First-principles data

- In4Al2AsSb5 (P3m1): DFT-r2SCAN cell volume V 385.1 Å³, number of atoms in the cell 12, volume per atom 32.09 Å³
- Ti2Ta2Zn (Fmmm, orthorhombic): r2SCAN+SOC unit cell volume (20 atoms) 338.0 Å³, volume per atom 16.90 Å³
- LiAuS2 (C2/m): DFT-r2SCAN cell volume 154.0 Å³, number of formula units Z 2, volume per atom 19.25 Å³
- NiCu5 (R32, rhombohedral): DFT-r2SCAN cell volume V (hexagonal axes, 18 atoms) 202.4 Å³
- CsLuO2 (P63/mmc): DFT (LDA) volume of the unit cell (8 atoms) 133.9 Å³
- ZnTiPt2 (Fm-3m): DFT (LDA) cell volume 229.3 Å³, number of formula units Z 4
- Ca2H3NO6 (P-62m, hexagonal): DFT-PBEsol cell volume 114.2 Å³, number of atoms in the cell 12
- Ti2NiLi5 (I4/mmm, tetragonal): r2SCAN+rVV10 unit cell volume 241.0 Å³, number of formula units Z 2
- BaMgIrO4 (I4mm, tetragonal): MACE-MPA-0 (machine-learned potential) volume of the unit cell 194.0 Å³, number of formula units Z 2, volume per atom 13.86 Å³
- Cu2Al6O5(BO3)4 (Cm, monoclinic): r2SCAN+U conventional cell volume (Z = 2) 634.5 Å³
- LaZn3Si (I4mm, tetragonal): DFT-r2SCAN unit cell volume (10 atoms) 187.5 Å³
- Cu2TiAs2 (P-3m1): HSE12s unit cell volume 80.56 Å³, number of atoms in the cell 5, volume per atom 16.11 Å³